crystal & symmetry & functional & remark & result \\
\hline
BaSr$_{2}$S$_{3}$ & Immm & SevenNet-l3i5 (machine-learned potential) & - & conventional cell volume (12 atoms) 379.4 Å³ \\
Mg$_{6}$AuGa & I4/mmm & r2SCAN+D3(BJ) & - & cell volume V 311.4 Å³; number of formula units Z 2; volume per atom 19.46 Å³ \\
GaAlO$_{3}$ & Cm & DFT-PBE & - & conventional cell volume (Z = 4) 206.4 Å³ \\
AuBiS2 & P3m1 & PBE+D3(BJ) & - & unit cell volume (4 atoms) 105.0 Å³; volume per atom 26.25 Å³ \\
Y2NiPt & Pmc21 & DFT-r2SCAN & - & unit cell volume 169.4 Å³; number of formula units Z 2; volume per atom 21.18 Å³ \\
BiGaO$_{3}$ & Cm & TM & - & unit cell volume (Z = 2) 128.5 Å³ \\
copper monoxide & P6$_{3}$/mmc & PET-MAD-S 1.6 (machine-learned potential) & - & conventional cell volume (Z = 6) 147.5 Å³ \\
CuFe$_{2}$(AsO$_{4}$)$_{2}$(OH)$_{2}$ & P$\bar{1}$ & r2SCAN+U & - & unit cell volume 186.3 Å³; number of formula units Z 1; volume per atom 10.96 Å³ \\
Sc$_{2}$Si & P6$_{3}$/mmc & DFT-HSE06 & - & conventional cell volume (6 atoms) 113.9 Å³ \\
LaBi$_{2}$O$_{4}$I & P4/mmm & r2SCAN+rVV10 & - & cell volume V 154.2 Å³; number of atoms in the cell 8; volume per atom 19.28 Å³ \\
TiVB2 & Amm2 & DFT-r2SCAN & - & unit cell volume (8 atoms) 77.84 Å³ \\
Ba$_{3}$VN$_{3}$ & Cmcm & DFT-PBEsol & - & conventional cell volume 589.7 Å³; number of atoms in the cell 28 \\
Sn3STe3Se2 & P1 & DFT (LDA) & - & unit cell volume (Z = 1) 240.1 Å³; volume per atom 26.68 Å³ \\
Ba4Y2ScAlSe10 & Cm & DFT-r2SCAN & - & unit cell volume (Z = 2) 1067 Å³ \\
ThGe2 & Cmcm & DFT-r2SCAN & - & cell volume 283.0 Å³; number of formula units Z 4 \\
La$_{2}$CdGa & Amm2 & PET-OMAD-S (machine-learned potential) & doubtful: it relaxed to a cell whose proportions differ from the given one's by over 8% & unit-cell volume 214.8 Å³; number of formula units Z 2; volume per atom 26.85 Å³ \\